First-principles data

Hf9Mo4Fe (P63/mmc) by r²SCAN → compression modulus 136 GPa
Cd₂MgZn₃S₆ (P1, no. 1) by r2SCAN+D3(BJ) → V/N 21.5 Å³/atom
Cr (Im-3m, no. 229) by RPBE → elastic tensor component C33 367 GPa, elastic tensor component C44 93.6 GPa, elastic tensor component C66 93.6 GPa; vs lab value: C44 = 99 GPa (bcc, 298 K)
TiGaB (P-6m2, no. 187), ε_biax = +1% in the (0001) plane, all other strains zero by LDA → lowest optical phonon frequency at Γ (imaginary shown as negative) 122.0 cm-1
Hf₂WZn (P4/mmm, no. 123) by r²SCAN → plasma energy 4.68 eV, rms electron group velocity at EF 4.60 ×10⁵ m/s, electrical resistivity times electron MFP 10.8 ×10⁻¹⁶ Ω m², minimum unscreened plasma frequency 3.68 eV, Drude plasma energy (maximum over directions) 5.11 eV, figure of merit ρλ along the optimal transport axis 9.06 ×10⁻¹⁶ Ω m²
Ag₂CrO₄ (Pnma, no. 62) by r²SCAN → average self-force constant of Ag 58 N/m, average self-force constant of Cr 868 N/m, average self-force constant of O 226 N/m
Ta₂SnTe₆ (C2/m, no. 12) by r2SCAN+rVV10 → formation enthalpy -0.33 eV atom⁻¹
Nb₃Si₂(110) [P4/mbm] contact to V₂O₅(001) [P2₁/m] by r2SCAN+rVV10 with HSE06 band edges (remark: this method failed a lab check: a barrier's change between two metals on one substrate) → Schottky barrier Φn 0.26 eV, Schottky barrier Φp 2.57 eV